Ni4TiS4 (I-42m) by DFT (r2SCAN) -> energy above the hull (EAH) 131 meV per atom, cohesive energy (E_coh) 4.54 eV per atom, total DOS at the Fermi energy 0.69 per eV per atom, unrenormalized Sommerfeld coefficient γ0 14.67 mJ/(mol K²), density 4.89 g/cc
Sc3Pt2Ga (P4/mmm) by DFT (r2SCAN) -> energy above the hull (EAH) 35 meV per atom, cohesive energy (E_coh) 5.48 eV per atom, total DOS at the Fermi energy 0.46 per eV per atom, unrenormalized Sommerfeld coefficient γ0 6.42 mJ/(mol K²), density 9.15 g/cc, heat of formation with spin-orbit effects included -1.080 eV per atom
ScTiAs (I4/mmm) by DFT (r2SCAN) -> energy above the hull (EAH) 11 meV per atom, cohesive energy (E_coh) 4.97 eV per atom, total DOS at the Fermi energy 0.55 per eV per atom, unrenormalized Sommerfeld coefficient γ0 3.90 mJ/(mol K²), density 5.19 g/cc
V4Ru4Pt5 (I4/m) by DFT (r2SCAN) -> energy above the hull (EAH) 105 meV per atom, cohesive energy (E_coh) 5.91 eV per atom, total DOS at the Fermi energy 0.77 per eV per atom, unrenormalized Sommerfeld coefficient γ0 23.4 mJ/(mol K²), density 14.33 g/cc, heat of formation with spin-orbit effects included -0.347 eV per atom